VMn11Ga2Al2 in R-3m | DFT-r2SCAN | electrons per atom (filled shells, V 3d) 3.9 | band centre from the Fermi level (filled shells, V 3d) -2.08 eV | electrons per atom (filled shells, Mn 3d) 5.6 | band centre from the Fermi level (filled shells, Mn 3d) -3.35 eV | electrons per atom (filled shells, Ga 4s) 1.3 | band centre from the Fermi level (filled shells, Ga 4s) -7.45 eV
Na₂BaCeSe₄ in #10 | r2SCAN+rVV10 | electrons per atom (filled shells, Ba 5p) 6.0 | band centre from the valence band top (filled shells, Ba 5p) -11.80 eV | electrons per atom (filled shells, Ce 5d) 2.1 | electrons per atom (filled shells, Ce 4f) 1.0 | band centre from the valence band top (filled shells, Ce 4f) -0.72 eV | electrons per atom (filled shells, Se 4p) 4.9
MnTiWO₆ in #163 | r2SCAN+U | electrons per atom (filled shells, O 2p) 4.9 | band centre from the valence band top (filled shells, O 2p) -3.42 eV
KNpN₂ in #12 | DFT-r2SCAN | electrons per atom (filled shells, K 3p) 6.0 | band centre from the valence band top (filled shells, K 3p) -14.71 eV | electrons per atom (filled shells, Np 6d) 1.8 | band centre from the valence band top (filled shells, Np 6d) -3.25 eV | electrons per atom (filled shells, Np 5f) 4.0 | band centre from the valence band top (filled shells, Np 5f) -0.96 eV
Mg₂ScHf₃N₆ in #12 | DFT-r2SCAN | electrons per atom (filled shells, Sc 3d) 1.5 | band centre from the Fermi level (filled shells, Sc 3d) -4.26 eV | electrons per atom (filled shells, Hf 5d) 2.1 | band centre from the Fermi level (filled shells, Hf 5d) -5.16 eV | electrons per atom (filled shells, N 2p) 4.4 | band centre from the Fermi level (filled shells, N 2p) -4.67 eV
WPd₆Au in #123 | DFT-r2SCAN | electrons per atom (filled shells, W 5d) 4.6 | band centre from the Fermi level (filled shells, W 5d) -3.65 eV | electrons per atom (filled shells, Pd 4d) 9.3 | band centre from the Fermi level (filled shells, Pd 4d) -3.12 eV | electrons per atom (filled shells, Au 5d) 9.7 | band centre from the Fermi level (filled shells, Au 5d) -4.04 eV
C₁₁H₁₈N₂O₃S₂ in #2 | r2SCAN+rVV10 | electrons per atom (filled shells, N 2p) 3.2 | band centre from the valence band top (filled shells, N 2p) -5.36 eV | electrons per atom (filled shells, S 3p) 4.1 | band centre from the valence band top (filled shells, S 3p) -2.06 eV
RbKBeI₄ in #11 | r2SCAN+rVV10 | electrons per atom (filled shells, Rb 4p) 6.0 | band centre from the valence band top (filled shells, Rb 4p) -10.02 eV | electrons per atom (filled shells, K 3p) 6.0 | band centre from the valence band top (filled shells, K 3p) -12.76 eV | electrons per atom (filled shells, I 5p) 5.4 | band centre from the valence band top (filled shells, I 5p) -1.20 eV
CsNaSnF₆ in #60 | DFT-r2SCAN | electrons per atom (filled shells, F 2p) 5.7 | band centre from the valence band top (filled shells, F 2p) -0.99 eV
Ba₃Zn₃Al in #63 | DFT-r2SCAN | electrons per atom (filled shells, Ba 5p) 6.0 | band centre from the Fermi level (filled shells, Ba 5p) -14.21 eV | electrons per atom (filled shells, Zn 3d) 10 | band centre from the Fermi level (filled shells, Zn 3d) -7.34 eV | electrons per atom (filled shells, Al 3p) 3.7 | band centre from the Fermi level (filled shells, Al 3p) -1.67 eV
Ca2SnO2S2 in C2/m | DFT-r2SCAN | electrons per atom (filled shells, Sn 5s) 1.0 | band centre from the valence band top (filled shells, Sn 5s) -7.52 eV | electrons per atom (filled shells, Sn 5p) 1.5 | band centre from the valence band top (filled shells, Sn 5p) -5.00 eV | electrons per atom (filled shells, O 2p) 5.2 | band centre from the valence band top (filled shells, O 2p) -2.16 eV
C11H13Br2N3Ni in P-1 | r2SCAN+rVV10 | electrons per atom (filled shells, C 2p) 2.8 | band centre from the valence band top (filled shells, C 2p) -5.20 eV | electrons per atom (filled shells, Br 4p) 5.6 | band centre from the valence band top (filled shells, Br 4p) -1.50 eV
LaMgPt₂Ga in #119 | DFT-r2SCAN | electrons per atom (filled shells, La 5d) 2.0 | band centre from the Fermi level (filled shells, La 5d) -2.93 eV | electrons per atom (filled shells, La 4f) 0.2 | band centre from the Fermi level (filled shells, La 4f) -2.38 eV | electrons per atom (filled shells, Pt 5d) 9.1 | band centre from the Fermi level (filled shells, Pt 5d) -3.56 eV
Sr2BiInSe5 in Cmc21 | r2SCAN+rVV10 | electrons per atom (filled shells, Se 4p) 4.9 | band centre from the valence band top (filled shells, Se 4p) -1.97 eV
Ge₂TeS in #11 | DFT-r2SCAN | electrons per atom (filled shells, Ge 4s) 1.9 | band centre from the valence band top (filled shells, Ge 4s) -7.29 eV | electrons per atom (filled shells, Ge 4p) 2.0 | electrons per atom (filled shells, Te 5s) 1.8 | band centre from the valence band top (filled shells, Te 5s) -11.36 eV | electrons per atom (filled shells, Te 5p) 4.1
La6InSb2Te3 in C2/m | r2SCAN+rVV10 | electrons per atom (filled shells, La 5d) 2.1 | band centre from the Fermi level (filled shells, La 5d) -2.47 eV | electrons per atom (filled shells, La 4f) 0.1 | band centre from the Fermi level (filled shells, La 4f) -1.93 eV | electrons per atom (filled shells, In 5s) 1.2 | band centre from the Fermi level (filled shells, In 5s) -4.97 eV
Cu4Se3 in Fd-3m | DFT-r2SCAN | electrons per atom (filled shells, Cu 3d) 9.7 | band centre from the Fermi level (filled shells, Cu 3d) -2.25 eV | electrons per atom (filled shells, Se 4p) 4.9 | band centre from the Fermi level (filled shells, Se 4p) -3.66 eV
Ba₄Rh₂AgZn in #187 | r2SCAN+rVV10 | electrons per atom (filled shells, Ba 5p) 6.0 | band centre from the Fermi level (filled shells, Ba 5p) -14.12 eV | electrons per atom (filled shells, Rh 4d) 9.0 | band centre from the Fermi level (filled shells, Rh 4d) -1.68 eV | electrons per atom (filled shells, Ag 4d) 9.8 | band centre from the Fermi level (filled shells, Ag 4d) -5.12 eV
HfPtGa₆ in #166 | DFT-r2SCAN | electrons per atom (filled shells, Hf 5d) 3.2 | band centre from the Fermi level (filled shells, Hf 5d) -2.55 eV | electrons per atom (filled shells, Pt 5d) 8.9 | band centre from the Fermi level (filled shells, Pt 5d) -4.61 eV | electrons per atom (filled shells, Ga 4s) 1.1 | band centre from the Fermi level (filled shells, Ga 4s) -6.59 eV
YSc₂ZrSb₂ in #107 | DFT-r2SCAN | electrons per atom (filled shells, Sb 5s) 1.5 | band centre from the Fermi level (filled shells, Sb 5s) -10.11 eV | electrons per atom (filled shells, Sb 5p) 3.8 | band centre from the Fermi level (filled shells, Sb 5p) -3.40 eV
Ba2HI2Cl in P-4m2 | r2SCAN+rVV10 | electrons per atom (filled shells, Cl 3p) 5.8 | band centre from the valence band top (filled shells, Cl 3p) -3.32 eV
TlGd₂CuS₄ in #63 | DFT-r2SCAN | electrons per atom (filled shells, Cu 3d) 9.7 | band centre from the valence band top (filled shells, Cu 3d) -1.96 eV | electrons per atom (filled shells, S 3p) 4.7 | band centre from the valence band top (filled shells, S 3p) -3.03 eV
Ac₂TiN₃H in #71 | DFT-r2SCAN | electrons per atom (filled shells, Ac 6d) 1.4 | band centre from the valence band top (filled shells, Ac 6d) -2.49 eV | electrons per atom (filled shells, Ac 5f) 0.4 | band centre from the valence band top (filled shells, Ac 5f) -2.21 eV | electrons per atom (filled shells, Ti 3d) 2.3 | band centre from the valence band top (filled shells, Ti 3d) -2.81 eV
Ce3W2N6 in I4/mmm | DFT-r2SCAN | electrons per atom (filled shells, Ce 5d) 1.5 | band centre from the Fermi level (filled shells, Ce 5d) -4.11 eV | electrons per atom (filled shells, Ce 4f) 1.2 | band centre from the Fermi level (filled shells, Ce 4f) -0.82 eV | electrons per atom (filled shells, W 5d) 3.7 | band centre from the Fermi level (filled shells, W 5d) -4.82 eV